Simulation summary

At the r2SCAN meta-GGA level, Li6Tl3In (space group P21/m) shows a bulk resistivity times mean free path along the axis where the product is largest of 19.0 ×10⁻¹⁶ Ω m².

According to r2SCAN meta-GGA, Sc12Mn5C15 (space group P-62m) has a bulk resistivity times mean free path along the axis where the product is largest of 67.9 ×10⁻¹⁶ Ω m² and a degree of spin polarization of the current of -40 %.

According to r2SCAN meta-GGA, Sr3RhCu (space group #11) has a bulk resistivity times mean free path along the axis where the product is largest of 49.9 ×10⁻¹⁶ Ω m².

At the r2SCAN meta-GGA level, La6C2O3N (space group #12) shows a bulk resistivity times mean free path along the axis where the product is largest of 35.7 ×10⁻¹⁶ Ω m².

At the r2SCAN meta-GGA level, YAg8Al4 (space group #139) shows a bulk resistivity times mean free path along the axis where the product is largest of 17.0 ×10⁻¹⁶ Ω m².

At the r2SCAN meta-GGA level, Y6Ge3Se2S (space group #12) shows a bulk resistivity times mean free path along the axis where the product is largest of 79.3 ×10⁻¹⁶ Ω m².

At the r2SCAN meta-GGA level, Pd5AgZn6 (space group Cmmm) shows a bulk resistivity times mean free path along the axis where the product is largest of 15.5 ×10⁻¹⁶ Ω m².

At the r2SCAN meta-GGA level, MgNi6Si4 (space group #187) shows a bulk resistivity times mean free path along the axis where the product is largest of 20.5 ×10⁻¹⁶ Ω m².